crystal & space group & functional & result \\
\hline
PbBr₂ & P3m1, no. 156 & r2SCAN+rVV10 & volume of the unit cell (9 atoms) 316.0 Å³; volume per atom 35.11 Å³ \\
Zn₂SeTe & P3m1, no. 156 & Stillinger-Weber (force field) & volume of the unit cell 102.6 Å³; number of atoms in the cell 4 \\
ReSTe & P-3m1 & optB88-vdW & volume of the unit cell 130.6 Å³; number of formula units Z 2 \\
MgSc₂In & C2/m, no. 12 & GGA-PBEsol & volume of the unit cell 174.2 Å³; number of formula units Z 2; volume per atom 21.78 Å³ \\
RbAlO₂ & Fd3̄m, no. 227 & r²SCAN & volume of the unit cell 516.8 Å³; number of formula units Z 8 \\
ZrIn & P4/nmm & GGA-PBEsol & volume of the unit cell (4 atoms) 89.56 Å³ \\
CaHBr & P4/nmm & PBE+D3(BJ) & volume of the unit cell (Z = 2) 113.8 Å³ \\
NiPt2Ag5 & Cmmm & EAM (force field) & volume of the unit cell (Z = 2) 246.4 Å³ \\
PbS₂ & I4/mcm, no. 140 & r²SCAN & volume of the unit cell 285.8 Å³; number of atoms in the cell 12 \\
Sr₂LaO₃ & C2/m, no. 12 & GGA-PBEsol & volume of the unit cell 200.2 Å³; number of atoms in the cell 12 \\
TaWN₂ & P3m1, no. 156 & GGA-PBEsol & volume of the unit cell 49.02 Å³; number of formula units Z 1 \\
SrO₂ & I4/mmm, no. 139 & r2SCAN+rVV10 & volume of the unit cell 82.26 Å³; number of atoms in the cell 6 \\
Sn₂SeTe & Amm2, no. 38 & rev-vdW-DF2 & volume of the unit cell 236.1 Å³; number of formula units Z 2 \\
K2NiF4 & I4/mmm & r2SCAN+rVV10 & volume of the unit cell (14 atoms) 205.1 Å³; volume per atom 14.65 Å³ \\
guanajuatite (Bi₂Se₃) & - & MACE-MPA-0 (machine-learned potential) & volume of the unit cell 601.3 Å³; number of atoms in the cell 20 \\
TaAs & I4₁md, no. 109 & GGA-PBEsol & volume of the unit cell (Z = 4) 136.7 Å³ \\
AlSF & P4/nmm, no. 129 & GAM & volume of the unit cell 88.65 Å³; number of formula units Z 2; volume per atom 14.77 Å³ \\
FeCoPdNi & P2/m & WC & volume of the unit cell (4 atoms) 47.55 Å³; volume per atom 11.89 Å³ \\
Ta3W2Mo & P4/mmm & GGA-PBEsol & volume of the unit cell 98.68 Å³; number of formula units Z 1 \\
LaScSnO₅ & Pbam, no. 55 & r2SCAN+rVV10 & volume of the unit cell 434.6 Å³; number of atoms in the cell 32 \\
1T-VTe₂ & - & PBE+D3(BJ) & volume of the unit cell (3 atoms) 70.45 Å³ \\
Zr₂InN & R3̄m, no. 166 & r²SCAN & volume of the unit cell (hexagonal axes, Z = 3) 209.7 Å³; volume per atom 17.48 Å³ \\
NaLiPt₄Al₈ & R3̄m, no. 166 & r²SCAN & volume of the unit cell (hexagonal axes) 704.3 Å³; number of atoms in the cell 42; volume per atom 16.77 Å³ \\
FeAu₇ & Im3̄m, no. 229 & revPBE & volume of the unit cell (16 atoms) 285.6 Å³; volume per atom 17.85 Å³ \\